Computed values

| compound | space group | functional | calculated band gap [eV] |
|---|---|---|---|
| In<sub>2</sub>Al<sub>3</sub>NP<sub>4</sub> | Cm | PBE | 0.68 |